{"compound": "Y2Ni2O5", "space_group": "Pnma", "method": "r²SCAN+U", "largest local moment [μ_B]": 1.69, "saturation magnetic polarisation Js [T]": 0.00, "energy gain of the FM state over the most stable alternative spin configuration [meV per magnetic atom]": -31}
{"compound": "Ba2Fe3O6(O2)", "space_group": "I-42m", "method": "HSE06", "largest local moment [μ_B]": 3.72, "saturation magnetic polarisation Js [T]": 0.00, "energy gain of the FM state over the most stable alternative spin configuration [meV per magnetic atom]": -324}
{"compound": "ZrCo3Ge3", "space_group": "Cmmm", "method": "r2SCAN", "largest local moment [μ_B]": 0.36, "saturation magnetic polarisation Js [T]": 0.02, "absolute spin polarisation at the Fermi level [%]": 1}
{"compound": "WGa31Sb8As24", "space_group": "R3m", "method": "r²SCAN+rVV10", "remark": "the magnetic order is undecided", "largest local moment [μ_B]": 0.54, "saturation magnetic polarisation Js [T]": 0.00, "absolute spin polarisation at the Fermi level [%]": 0.00, "energy gain of the FM state over the most stable alternative spin configuration [meV per magnetic atom]": -2}
{"compound": "Mg7Fe22O40", "space_group": "Cm", "method": "r²SCAN+U", "largest local moment [μ_B]": 4.01, "saturation magnetic polarisation Js [T]": 1.24, "energy gain of the FM state over the most stable alternative spin configuration [meV per magnetic atom]": -90}
{"compound": "Ni(BF4)F2", "space_group": "P-1", "method": "r²SCAN+U", "remark": "the magnetic order is undecided", "largest local moment [μ_B]": 1.05, "saturation magnetic polarisation Js [T]": 0.12, "energy gain of the FM state over the most stable alternative spin configuration [meV per magnetic atom]": 0.0}
{"compound": "MnInAl2", "space_group": "P4/nmm", "method": "r2SCAN", "remark": "the magnetic order is undecided", "largest local moment [μ_B]": 3.22, "saturation magnetic polarisation Js [T]": 0.00, "absolute spin polarisation at the Fermi level [%]": 0.00, "energy gain of the FM state over the most stable alternative spin configuration [meV per magnetic atom]": -36}
{"compound": "inverse Heusler Mn2RuGa", "method": "r2SCAN", "largest local moment [μ_B]": 3.70, "saturation magnetic polarisation Js [T]": 0.00, "absolute spin polarisation at the Fermi level [%]": 0.00, "experimental value": "Mn2RuGa (C1b, F-43m): saturation magnetisation = 0.093 T (film on MgO)"}
{"compound": "NiNb2O4(SeO3)2", "space_group": "P-1", "method": "r²SCAN+U", "largest local moment [μ_B]": 1.72, "saturation magnetic polarisation Js [T]": 0.00, "energy gain of the FM state over the most stable alternative spin configuration [meV per magnetic atom]": -3}
{"compound": "Rb2VO3", "space_group": "Cmce", "method": "r²SCAN+rVV10", "largest local moment [μ_B]": 0.59, "saturation magnetic polarisation Js [T]": 0.00, "energy gain of the FM state over the most stable alternative spin configuration [meV per magnetic atom]": -30}
{"compound": "BaCr2Te4", "space_group": "Pnma", "method": "r2SCAN", "largest local moment [μ_B]": 3.25, "saturation magnetic polarisation Js [T]": 0.00, "energy gain of the FM state over the most stable alternative spin configuration [meV per magnetic atom]": -3}
{"compound": "ErMn6Ge6", "space_group": "P6/mmm", "method": "r2SCAN", "remark": "4f moments left out", "largest local moment [μ_B]": 2.44, "saturation magnetic polarisation Js [T]": 0.00, "absolute spin polarisation at the Fermi level [%]": 0.00, "energy gain of the FM state over the most stable alternative spin configuration [meV per magnetic atom]": -20}
{"compound": "(H3O)8HgSn3Cl24·32H2O", "space_group": "P-1", "method": "r²SCAN+rVV10", "remark": "the magnetic order is undecided", "largest local moment [μ_B]": 0.31, "saturation magnetic polarisation Js [T]": 0.01}
{"compound": "Ti3AuN", "space_group": "Pm-3m", "method": "PBEsol", "remark": "the magnetic order is undecided", "largest local moment [μ_B]": 0.10, "saturation magnetic polarisation Js [T]": 0.08, "absolute spin polarisation at the Fermi level [%]": 34, "energy gain of the FM state over the most stable alternative spin configuration [meV per magnetic atom]": 1}
{"compound": "FeTaNb2Se10", "space_group": "Pm", "method": "r²SCAN+rVV10", "remark": "the magnetic order is undecided", "largest local moment [μ_B]": 2.73, "saturation magnetic polarisation Js [T]": 0.09, "absolute spin polarisation at the Fermi level [%]": 35, "energy gain of the FM state over the most stable alternative spin configuration [meV per magnetic atom]": 1}
{"compound": "MnRuAs", "space_group": "Pnma", "method": "r2SCAN", "largest local moment [μ_B]": 3.96, "saturation magnetic polarisation Js [T]": 0.00, "absolute spin polarisation at the Fermi level [%]": 0.00, "energy gain of the FM state over the most stable alternative spin configuration [meV per magnetic atom]": -18.8, "experimental value": "MnRuAs (Fe2P type, P-62m): saturation moment per atom = 1.3 μB"}
{"compound": "Li2Co2Rh2Ga5", "space_group": "Cmcm", "method": "r2SCAN", "remark": "the magnetic order is undecided", "largest local moment [μ_B]": 1.71, "saturation magnetic polarisation Js [T]": 0.26, "absolute spin polarisation at the Fermi level [%]": 33, "energy gain of the FM state over the most stable alternative spin configuration [meV per magnetic atom]": 1}
{"compound": "MgZrFe4", "space_group": "F-43m", "method": "r2SCAN", "largest local moment [μ_B]": 2.51, "saturation magnetic polarisation Js [T]": 1.07, "absolute spin polarisation at the Fermi level [%]": 70, "energy gain of the FM state over the most stable alternative spin configuration [meV per magnetic atom]": 65}
{"compound": "MnScN2", "space_group": "Pmc21", "method": "r2SCAN", "largest local moment [μ_B]": 3.20, "saturation magnetic polarisation Js [T]": 0.00, "absolute spin polarisation at the Fermi level [%]": 0.00, "energy gain of the FM state over the most stable alternative spin configuration [meV per magnetic atom]": -107}
{"compound": "Sc4Hf4C7", "space_group": "P2/m", "method": "r2SCAN", "remark": "the magnetic order is undecided", "largest local moment [μ_B]": 0.06, "saturation magnetic polarisation Js [T]": 0.05, "absolute spin polarisation at the Fermi level [%]": 12}
{"compound": "Sc3N", "space_group": "P6322", "method": "r2SCAN", "largest local moment [μ_B]": 0.26, "saturation magnetic polarisation Js [T]": 0.33, "absolute spin polarisation at the Fermi level [%]": 66, "energy gain of the FM state over the most stable alternative spin configuration [meV per magnetic atom]": 22}
{"compound": "AgFeO(SeO3)", "space_group": "P1", "method": "r²SCAN+U+rVV10", "largest local moment [μ_B]": 4.03, "saturation magnetic polarisation Js [T]": 0.00, "energy gain of the FM state over the most stable alternative spin configuration [meV per magnetic atom]": -41}
{"compound": "h-TbMnO3", "method": "r2SCAN", "remark": "4f moments left out; the magnetic order is undecided", "largest local moment [μ_B]": 3.17, "saturation magnetic polarisation Js [T]": 0.25, "energy gain of the FM state over the most stable alternative spin configuration [meV per magnetic atom]": -36}
{"compound": "Mn5As4", "space_group": "Cmc21", "method": "r2SCAN", "largest local moment [μ_B]": 3.99, "saturation magnetic polarisation Js [T]": 0.28, "absolute spin polarisation at the Fermi level [%]": 7, "energy gain of the FM state over the most stable alternative spin configuration [meV per magnetic atom]": -107}